DFT results

formula; symmetry; system; theory; remark; result
hexagonal Zr3Co2Zn3; P-62m, no. 189; -; r2SCAN; -; "stiffness coefficient c11 155 GPa; stiffness coefficient c12 94.3 GPa; stiffness coefficient c13 96.2 GPa; stiffness coefficient c33 154 GPa; stiffness coefficient c44 59.5 GPa"
monoclinic Hf4Ga3Si5; Cm, no. 8; -; r2SCAN+SOC; doubtful: it includes the strain energy of another functional's geometry; E_form -0.52 eV atom⁻¹
FePO4; Pbca; (001) surface; r2SCAN+U; -; surface energy γ 0.59 J/m²
AgSc(SeO4)2; C2/m; holes; HSE06 with spin–orbit coupling; The holes are so heavy that they may hop rather than move in bands, which the calculation assumes; "maximum PF/τ at room temperature 9.3 ×10¹⁰ W/(m K² s); maximum PF/τ at 600 K 8.6 ×10¹⁰ W/(m K² s); maximum PF/τ at 900 K 7.0 ×10¹⁰ W/(m K² s)"
trigonal RbPtAtO6; P312, no. 149; -; r2SCAN; -; "principal EFG component V_zz at the O site -14.8 ×10²¹ V/m²; quadrupole asymmetry parameter for oxygen 0.61; modulus of the oxygen nuclear quadrupole coupling e²Qq/h 9.19 MHz; highest-frequency O NQR line 2.59 MHz"
tetragonal Ca8AuBi5; I-4, no. 82; -; r2SCAN+rVV10; -; "NN Ca–Bi separation 3.17 Å; NN Ca–Au separation 3.21 Å"
TaMo3Se2S6; Pmm2; -; r2SCAN+rVV10; -; "number of 5d electrons per tantalum atom in filled states 3.9; number of 4d electrons per molybdenum atom in filled states 5.2; mean energy of the filled molybdenum 4d states measured from the Fermi level -2.98 eV; number of 4p electrons per selenium atom in filled states 4.1; mean energy of the filled selenium 4p states measured from the Fermi level -3.19 eV; number of 3p electrons per sulfur atom in filled states 4.3"
orthorhombic FeB2; Pnma, no. 62; -; r2SCAN; -; E_form -0.14 eV atom⁻¹